DFT results

Within DFT (r2SCAN), CaAsS3 (space group P2_1/c, monoclinic) is found to have a net moment of 0.00 μB per atom.

KNa2CuO2 (space group I4mm, tetragonal) (external pressure of 8 GPa) was studied in DFT (r2SCAN), where its lattice constant a equals 4.409 Å, its lattice constant c equals 8.788 Å, its density equals 3.511 g/cm³, its mean distance to the nearest neighbour equals 2.068 Å, its shortest distance from O to its first shell of neighbours equals 1.762 Å and its longest distance from O to its first shell of neighbours equals 1.763 Å.

Within GW (G₀W₀@PBE), GaBP2 (space group P-4m2, tetragonal) is found to have a calculated band gap of 1.03 eV.

Within DFT (r2SCAN), KTlSe2 (space group R-3m, rhombohedral) is found to have a net moment of 0.00 μB per atom.

Within r2SCAN+D4, Ge2Se3Cl2 (space group Imm2, orthorhombic) is found to have a density of 3.82 g/cm³.

CaRhCuZn3 (space group P-6m2, hexagonal) was studied in DFT (r2SCAN), where its net moment equals 0.00 μB per atom.

Within PBEsol with the coupling to phonons, Cu2SeS (space group P-4m2, tetragonal) is found to have a Sommerfeld coefficient γ of 12.08 mJ/(mol K²).

Within DFT (r2SCAN), AcPtH2 (space group R-3m, rhombohedral) is found to have an energy of formation of -0.81 eV per atom.